r2SCAN gives SnNbHfB in P-3m1, no. 164 a colour CIELAB (L*) of 75, a colour CIELAB (a*) of 1, a colour CIELAB (b*) of -2 and a colour CIELAB (C*) of 2.
r2SCAN predicts that Sn3CaSr6N2 in Cmmm, no. 65 has a colour CIELAB (L*) of 68, a colour CIELAB (a*) of -2, a colour CIELAB (b*) of 1 and a colour CIELAB (C*) of 2.